When RbHf2(PO4)3 [R-3c] (at 300 K) is calculated with r2SCAN, the frequency below which phonons contribute 50% of κL is 62 1/cm and the frequency below which phonons contribute 90% of κL is 194 1/cm. When BiO6PdSb [P312] (at a temperature of 300 K) is calculated with r2SCAN, the frequency below which phonons contribute 50% of κL is 66 1/cm and the frequency below which phonons contribute 90% of κL is 229 1/cm. When Ge2LiN3 [Cmc21] (at a temperature of 300 K) is calculated with r2SCAN, the frequency below which phonons contribute 50% of κL is 89 1/cm and the frequency below which phonons contribute 90% of κL is 203 1/cm. When Ba3GeO5 [P4/ncc] (at a temperature of 300 K) is calculated with r2SCAN, the frequency below which phonons contribute 50% of κL is 44 1/cm and the frequency below which phonons contribute 90% of κL is 303 1/cm. When AgB9BaO15 [R3c] (at a temperature of 300 K) is calculated with r2SCAN, the frequency below which phonons contribute 50% of κL is 254 1/cm and the frequency below which phonons contribute 90% of κL is 614 1/cm. When molybdenum dinitride [P63/mmc] (at a temperature of 600 K) is calculated with r2SCAN, the frequency below which phonons contribute 50% of κL is 161 1/cm and the frequency below which phonons contribute 90% of κL is 281 1/cm. When Li2O7P2Pd [Imma] (at a temperature of 300 K) is calculated with r2SCAN, the frequency below which phonons contribute 50% of κL is 57 1/cm and the frequency below which phonons contribute 90% of κL is 175 1/cm. We ran r²SCAN+rVV10 on Sn3SeS3 [P21/m] (at 300 K) and found that its frequency below which phonons contribute 50% of κL is 38 1/cm and its frequency below which phonons contribute 90% of κL is 137 1/cm. We ran r²SCAN+U on CrIn2O6V [R3] (at a temperature of 300 K) and found that its frequency below which phonons contribute 50% of κL is 67 1/cm and its frequency below which phonons contribute 90% of κL is 148 1/cm. When lutetium scandate [P63cm] (at a temperature of 600 K) is calculated with r2SCAN, the frequency below which phonons contribute 50% of κL is 54 1/cm and the frequency below which phonons contribute 90% of κL is 227 1/cm. When GeNa2O6Te [P-31c] (at a temperature of 300 K) is calculated with r2SCAN, the frequency below which phonons contribute 50% of κL is 80 1/cm and the frequency below which phonons contribute 90% of κL is 185 1/cm. When ZrSi2-type hafnium digermanide (at a temperature of 600 K) is calculated with r2SCAN, the frequency below which phonons contribute 50% of κL is 89 1/cm and the frequency below which phonons contribute 90% of κL is 160 1/cm. When AgAl4GaS8 [P-42m] (at a temperature of 600 K) is calculated with r2SCAN, the frequency below which phonons contribute 50% of κL is 92 1/cm and the frequency below which phonons contribute 90% of κL is 308 1/cm. We ran r²SCAN+U on orthorhombic holmium chromite (at a temperature of 600 K) and found that its frequency below which phonons contribute 50% of κL is 65 1/cm and its frequency below which phonons contribute 90% of κL is 267 1/cm. We ran r²SCAN+U on Ba2MnO4 [I4/mmm] (at a temperature of 600 K) and found that its frequency below which phonons contribute 50% of κL is 73 1/cm and its frequency below which phonons contribute 90% of κL is 315 1/cm. We ran r2SCAN on elpasolite Rb2NaAlF6 [Fm-3m] (at 300 K) and found that its frequency below which phonons contribute 50% of κL is 60 1/cm and its frequency below which phonons contribute 90% of κL is 131 1/cm.